First-principles data

Rb2PdF5 (space group P4/mmm) was studied in r²SCAN, where its conventional cell volume equals 154.3 Å³, its number of formula units Z equals 1 and its volume per atom equals 19.29 Å³. cubic gallium phosphide was studied in PBEsol+D3(BJ), where its conventional cell volume equals 161.0 Å³ and its number of atoms in the cell equals 8. B15PN16 (space group C2) was studied in HSE06+D3, where its conventional cell volume equals 1153 Å³ and its number of atoms in the cell equals 128. FeIr3 (space group I4/mmm) was studied in r²SCAN, where its conventional cell volume (Z = 2) equals 110.3 Å³. Within r²SCAN, NaIrO3 (space group R-3) is found to have a conventional cell volume (hexagonal axes, 30 atoms) of 375.3 Å³. rhombohedral LaAlO3 (space group R-3c) was studied in r2SCAN+D4, where its conventional cell volume (hexagonal axes, 30 atoms) equals 324.8 Å³. SrSe2 (space group C2/c) was studied in GGA-PBEsol, where its conventional cell volume (Z = 4) equals 335.6 Å³. FeCo2Ni2 (space group Cmmm) was studied in r²SCAN, where its conventional cell volume equals 217.6 Å³ and its number of formula units Z equals 4. C12H4I4O2S4 (space group P-1) was studied in rVV10, where its conventional cell volume equals 434.7 Å³, its number of atoms in the cell equals 26 and its volume per atom equals 16.72 Å³. HfMo3C2N2 (space group P-3m1) was studied in MACE-MPA-0 (machine-learned potential), where its conventional cell volume (Z = 1) equals 87.22 Å³. Ga2Al2NAs3 (space group P-4m2) was studied in r²SCAN, where its conventional cell volume equals 155.9 Å³ and its number of formula units Z equals 1. Within GGA-PBEsol, GeC2Si5 (space group I-4) is found to have a conventional cell volume of 233.9 Å³, a number of atoms in the cell of 16 and a volume per atom of 14.62 Å³.